r²SCAN predicts that RbIrS2 in P-3m1 has a lowest optical phonon at the zone centre (negative if imaginary) of 71.37 cm⁻¹, a mean electronic relative permittivity of 7.675 and a long-wavelength refractive index (mean over directions) of 2.770.
GFN1-xTB (tight binding) predicts that InGa4As5 in R3m has a lowest optical phonon at the zone centre (negative if imaginary) of 22.68 cm⁻¹.
GGA-PBEsol predicts that PtCo3 in Pm-3m has a lowest optical phonon at the zone centre (negative if imaginary) of 117.6 cm⁻¹.